When the junction between InAsP (25% P) and InAsP (68.75% P), (001) orientation, at the in-plane lattice constant of In₀.₇₅Al₀.₂₅As is calculated with HSE06 with spin–orbit coupling, the electron barrier from the first layer into the second is 0.201 eV, the hole barrier from the first layer into the second is 0.204 eV, the calculated first layer's gap is 0.555 eV and the calculated second layer's gap is 0.960 eV.

We ran a dielectric-dependent hybrid with spin–orbit coupling on β-AlGaO3/β-Al0.75Ga1.25O3 on β-AlGaO3(001) and found that its electron barrier from the first layer into the second is -0.281 eV, its calculated first layer's gap is 6.349 eV and its calculated second layer's gap is 5.994 eV.